Simulation summary

r²SCAN+rVV10 predicts that orthorhombic La₃AlC₃ (Pmma, orthorhombic) has a B0 of 66 GPa.

r2SCAN predicts that orthorhombic Ta₂C (Pnnm, orthorhombic) has a B0 of 275 GPa.

r2SCAN predicts that cubic Cr₄Al₁₃Si₄ (F4̄3m, cubic) has a B0 of 121 GPa.

r2SCAN gives rhombohedral PdPtAgAu (R3m, rhombohedral) a B0 of 174 GPa.

r²SCAN+rVV10 gives tetragonal La₄BiSb₃ (I4/mmm, tetragonal) a B0 of 56 GPa.

r2SCAN predicts that rhombohedral Sc₈CO₄N₃ (R3̄m, rhombohedral) has a B0 of 194 GPa.

HSE06 predicts that tetragonal Au₂InSn₃ (P4̄m2, tetragonal) has a B0 of 72 GPa.

rVV10 predicts that TaNbTe4 (P3m1) (2 + 2 superlattice) has a B0 of 39 GPa.

MACE-MPA-0 (machine-learned potential) predicts that tetragonal Sc₂Rh₄Ag₂B (I4/mmm, tetragonal) has a B0 of 146 GPa.

SCAN gives rock-salt BaS a B0 of 45 GPa. As measured, BaS (Fm-3m) has a bulk modulus of 55.1 GPa (powder, isothermal, pressure derivative assumed 5.5, static compression).

r2SCAN gives Ru3Ir5 (I-4m2) a B0 of 364 GPa.

r²SCAN+U predicts that orthorhombic V₃O₄F₂ (Pmn2₁, orthorhombic) has a B0 of 191 GPa.

EAM (force field) predicts that orthorhombic Ta₃Pd (Cmmm, orthorhombic) (at p = 8 GPa) (remark: doubtful: it relaxed to a cell whose proportions differ from the given one's by over 8%) has a B0 of 212 GPa.

r2SCAN predicts that hexagonal Ba₂Sr₃InGa₅ (P6̄m2, hexagonal) has a B0 of 34 GPa.

r2SCAN gives rhombohedral HfAlS₂ (R3̄m, rhombohedral) a B0 of 37 GPa.

r²SCAN+rVV10 predicts that orthorhombic Be₂SnSiAs₄ (P222₁, orthorhombic) has a B0 of 77 GPa.